Computed values

Sr4N2HCl (R-3m) by PBE0 → unit cell volume (hexagonal axes, Z = 3) 513.5 Å³, volume per atom 21.40 Å³
Br1 F2 K1 Pb1 (Cmcm) by PBEsol → unit cell volume (20 atoms) 443.5 Å³
As1 Cu1 In2 Te2 (Cc) by r2SCAN → unit cell volume 715.2 Å³, number of formula units Z 4, volume per atom 29.80 Å³
Al2 Mg1 S2 Se2 (P4̄) by PET-OMat-S (machine-learned potential) → unit cell volume 340.2 Å³, number of atoms in the cell 14
Ag1 Al1 Te2 (P4̄m2) by SG4 → unit cell volume (Z = 1) 119.2 Å³
MgCd2S3 (P63mc) by PET-MAD-S 1.6 (machine-learned potential) → unit cell volume (12 atoms) 293.6 Å³, volume per atom 24.47 Å³
MnRu2 (Pnma) by r2SCAN → unit cell volume (Z = 4) 161.2 Å³
Au1 Pd1 Sn2 (P3̄1m) by PBEsol → unit cell volume (12 atoms) 251.3 Å³, volume per atom 20.94 Å³
As1 In2 Li1 Se2 (I4̄m2) by r²SCAN+rVV10 → unit cell volume 318.5 Å³, number of atoms in the cell 12
Mg1 O12 W2 Y4 (C2/m) by r2SCAN → unit cell volume (38 atoms) 487.9 Å³, volume per atom 12.84 Å³
At7 I1 Pb4 (Cm) by rVV10 → unit cell volume (Z = 2) 1077 Å³
As2 Au1 Ga2 In1 Te2 (P4̄m2) by r2SCAN → unit cell volume (8 atoms) 222.6 Å³, volume per atom 27.82 Å³
Ca1 O6 Ta2 (Pnma) by r2SCAN → unit cell volume 446.4 Å³, number of formula units Z 4
AgCu2Sn (F-43m) by PBE → unit cell volume 261.8 Å³, number of atoms in the cell 16
As2 Ca1 Si1 (I4̄2d) by PBEsol → unit cell volume (16 atoms) 373.6 Å³
La6SbP2Te3 (C2/m) by r²SCAN+rVV10 → unit cell volume (24 atoms) 763.4 Å³
Y3ScC2 (R-3m) by PET-MAD-S 1.6 (machine-learned potential) → unit cell volume (hexagonal axes, 36 atoms) 792.2 Å³
Mg3La3Pt2Zn (P-62m) by r2SCAN → unit cell volume (Z = 1) 214.7 Å³
F6 Li2 Rh1 (P4₂/mnm) by r2SCAN → unit cell volume 192.1 Å³, number of atoms in the cell 18
Be1 Os3 Ti4 (P4/mmm) by r2SCAN → unit cell volume (8 atoms) 113.3 Å³, volume per atom 14.16 Å³
Au2 Br1 Cs3 (P4/mmm) by PBEsol → unit cell volume 221.5 Å³, number of atoms in the cell 6, volume per atom 36.92 Å³
Y3IrO (Cmcm) by r2SCAN → unit cell volume (20 atoms) 406.4 Å³
K1 S4 Sn2 (R3̄m) by r²SCAN+rVV10 → unit cell volume (hexagonal axes, 42 atoms) 1128 Å³, volume per atom 26.86 Å³
Ni1 Ru4 Si5 (C2/m) by r2SCAN → unit cell volume (Z = 2) 243.5 Å³, volume per atom 12.18 Å³